crystal  space group  system  theory  remark  result
cubic Au3Cu4SrO12  Im-3  -  r2SCAN  -  nearest neighbours (Au–O) 1.99 Å; nearest neighbours (Cu–O) 1.99 Å; nearest neighbours (Sr–O) 2.65 Å
hexagonal Mo3N  P-6m2  -  r2SCAN  -  density 9.602 g/cm³; mean distance to the nearest neighbour 2.330 Å; lattice constant a 2.842 Å; lattice constant c 7.462 Å; mean distance from the Mo site to its first shell of neighbours 2.616 Å
triclinic SnAu2K2S4  P-1  -  r2SCAN+rVV10  -  distance to the next valence band 0.22 eV
orthorhombic NbAg3Te2S2  Cmm2  -  r2SCAN+rVV10  -  electron mass (along a) 0.73 m_e; electron mass (along b) 1.5 m_e; electron mass (along c) 1.9 m_e
triclinic NbLi2S3  P-1  -  r2SCAN shifted to the HSE06 gap  -  refractive index at long wavelengths 2.93; electronic permittivity 8.58; refractive index at 589 nm 2.91; birefringence at long wavelengths 0.396; birefringence at 589 nm 0.689; onset of direct absorption at 1 per μm 1.23 eV
monoclinic Gd5As2O10I  C2/m  -  r2SCAN  -  mean Bader charge (Gd) 2.16 e; mean Bader charge (As) 1.70 e; mean Bader charge (O) -1.36 e; mean Bader charge (I) -0.66 e
tetragonal GeNi6Ga  P4/mmm  -  MACE-MPA-0 (machine-learned potential)  -  energy of formation -0.29 eV per atom
orthorhombic PdIrCa  Imma  constrained to the CaIrNi lattice  PBEsol  -  density of states within about 0.2 eV of the Fermi level 0.539 states/eV per atom
monoclinic HfY2CaAs4  P2/m  point defect V_Y (q = 0) (site 1 of 2), 32-atom supercell  HSE06  -  density of states within about 0.4 eV of the Fermi level 0.235 states/eV per atom
Sr2La2O5  Cmce  electrons  r2SCAN + SOC  -  Seebeck coefficient at 600 K (doping 1e+18 per cm³) -645 μV/K; Seebeck coefficient at 600 K (doping 1e+19 per cm³) -447 μV/K; Seebeck coefficient at 600 K (doping 1e+20 per cm³) -253 μV/K; Seebeck coefficient at 600 K (doping 1e+21 per cm³) -81 μV/K
rhombohedral Ga6PtHf  R-3m  point defect V_Pt (q = 0), 32-atom supercell  HSE06  -  density of states within about 0.4 eV of the Fermi level 0.294 states/eV per atom
monoclinic Sc2NdNa3Te6  C2/m  point defect Sc_Nd, growth conditions most conducive to defect formation  r2SCAN+rVV10 with HSE06 band edges  -  formation energy with Fermi level at valence band top (charge 0) -0.08 eV
tetragonal ordered MgTe0.75Se0.25  P-4m2  -  r2SCAN and r2SCAN+rVV10  -  refractive indices for light polarised (across c) 2.197; refractive indices for light polarised (along c) 2.202
monoclinic AlScCaSiO6  P2_1/c  -  r2SCAN + SOC  -  valence spin splitting 0.00 meV; valence spin splitting coefficient α 0.00 eV Å; conduction spin splitting 0.00 meV; conduction spin splitting coefficient α 0.00 eV Å
Hf2Ni2Ir4B  I4/mmm  -  r2SCAN  -  theoretical band gap 0.00 eV
rhombohedral AuLiI2  R-3m  -  r2SCAN+rVV10  -  electron mass (in the ab plane) 1.3 m_e; electron mass (along c) 0.14 m_e
Mg4Ir7As6  Im-3m  -  r2SCAN  -  vibrational free energy (50 K) 30 meV/atom; vibrational free energy (100 K) 26 meV/atom; vibrational free energy (200 K) 7 meV/atom; vibrational free energy (298 K) -23 meV/atom; vibrational free energy (600 K) -159 meV/atom; vibrational free energy (1000 K) -398 meV/atom
monoclinic NpAuLi2O6  C2/m  -  r2SCAN  -  field gradient Vzz (Li) 0.127 ×10²¹ V/m²; quadrupole coupling size (Li) 0.123 MHz; highest NQR line (Li) 0.062 MHz
orthorhombic WSrNa2F8  Pmmm  -  r2SCAN+U  -  hole mass (along c) 4.0 m_e; hole mass (along a) 5.4 m_e; hole mass (along b) 8.5 m_e
CdSO4  Cmcm  on the lattice of MgSO4  MN15-L  -  theoretical smallest direct gap 5.403 eV
tetragonal Al5Hf2Ge  P-4m2  -  the RPA on the bulk modulus (on r2SCAN's orbitals)  -  bulk modulus by the RPA 111 GPa
TeS2  P41212  -  PBEsol  doubtful  mean electronic relative permittivity 18.14; long-wavelength refractive index (mean over directions) 4.259
Fe3ZnC  R-3m  -  r2SCAN  -  states at the Fermi level per eV per atom of its element (Fe 3d) 0.48; states at the Fermi level per eV per atom of its element (Zn 3d) 0.008; states at the Fermi level per eV per atom of its element (C 2p) 0.054
trigonal ordered In0.5Sc0.5BN2  P3m1  -  LDA  -  mean electron mass 0.48 electron masses